Q: What does r2SCAN+rVV10 give for PbS(100) deposited on GaP(110)?
A: The ideal work of separation (W_sep) is 0.444 J/m^2, the shortest interatomic distance across the interface is 2.33 Å and the dipole-induced potential shift at the interface is -0.690 eV.

Task: estimate the r2SCAN+rVV10 result for the Bi(0001)/orthorhombic perovskite-structured LaInO3(100) interface (remark: this method failed a lab check: a work of adhesion's change between two substrates).
Answer: separation work 0.440 J/m^2, work of adhesion (capped at twice the metal surface energy) 0.444 J/m^2 and θc 64.7 degrees

Task: estimate the r2SCAN+rVV10 result for ZrN(100) deposited on BaPd(010).
Answer: ideal work of separation (W_sep) 0.68 J/m^2, shortest interatomic distance across the interface 3.01 Å and Φ(ZrN) − Φ(BaPd) -0.13 eV

Q: What does r2SCAN+rVV10 give for IrO2(110) deposited on HfSi2(001)?
A: The ideal work of separation (W_sep) is 3.32 J/m^2, the shortest interatomic distance across the interface is 1.61 Å and the Φ(IrO2) − Φ(HfSi2) is 1.70 eV.

Q: What does r2SCAN+rVV10 give for Pbcn W2C(010) on Cmc21 Y3GaO6(110) (remark: this method failed a lab check: work of separation)?
A: The ideal work of separation (W_sep) is 2.32 J/m^2.

Q: What does r2SCAN+rVV10 give for AlN(0001)A deposited on RbSmO2(0001)?
A: The ideal work of separation (W_sep) is 0.55 J/m^2, the shortest interatomic distance across the interface is 2.94 Å and the dipole-induced potential shift at the interface is 1.28 eV.

Task: estimate the r2SCAN+rVV10 result for Pt2Te3(0001) deposited on Ti5Si3(10-10).
Answer: ideal work of separation (W_sep) 1.99 J/m^2, shortest interatomic distance across the interface 2.61 Å and Φ(Pt2Te3) − Φ(Ti5Si3) 1.02 eV

Q: What does r2SCAN+rVV10 give for HfMo2(111) deposited on Ti2InN(0001)?
A: The ideal work of separation (W_sep) is 5.74 J/m^2, the shortest interatomic distance across the interface is 2.77 Å and the Φ(HfMo2) − Φ(Ti2InN) is -0.0843 eV.

Task: estimate the r2SCAN+rVV10 result for Pm-3m LaZn(100) on P4/nmm ZrSiS(001).
Answer: ideal work of separation (W_sep) 1.74 J/m^2, shortest interatomic distance across the interface 2.81 Å and Φ(LaZn) − Φ(ZrSiS) -1.89 eV

Q: What does r2SCAN+rVV10 give for F-43m AgI(100) on Cmce Ba5Sb4(100)?
A: The ideal work of separation (W_sep) is 1.34 J/m^2, the shortest interatomic distance across the interface is 2.70 Å and the dipole-induced potential shift at the interface is 1.39 eV.

Task: estimate the r2SCAN+rVV10 result for F-43m InP(110) on I-42d AgGaSe2(101).
Answer: ideal work of separation (W_sep) 0.64 J/m^2, shortest interatomic distance across the interface 2.30 Å and dipole-induced potential shift at the interface -0.33 eV

Q: What does r2SCAN+rVV10 give for BaTiSi3O9(0001) deposited on ZnO(0001)A?
A: The ideal work of separation (W_sep) is 2.33 J/m^2, the shortest interatomic distance across the interface is 1.60 Å and the dipole-induced potential shift at the interface is -0.242 eV.

Task: estimate the r2SCAN+rVV10 result for Sc4C3(110) deposited on LaOF(100).
Answer: ideal work of separation (W_sep) 1.80 J/m^2, shortest interatomic distance across the interface 1.97 Å and dipole-induced potential shift at the interface 0.401 eV

Task: estimate the r2SCAN+rVV10 result for MgTe2O5(010) deposited on BaTe2(100).
Answer: ideal work of separation (W_sep) 0.527 J/m^2, shortest interatomic distance across the interface 2.68 Å and dipole-induced potential shift at the interface -0.106 eV

Q: What does r2SCAN+rVV10 give for Immm RbO(001) on Pnnm In4Se3(010)?
A: The ideal work of separation (W_sep) is 0.27 J/m^2, the shortest interatomic distance across the interface is 3.59 Å and the dipole-induced potential shift at the interface is -2.65 eV.

Q: What does r2SCAN+rVV10 give for Ag2F(01-11) deposited on FeSi2(110) (remark: this method failed a lab check: work of separation)?
A: The ideal work of separation (W_sep) is 2.07 J/m^2.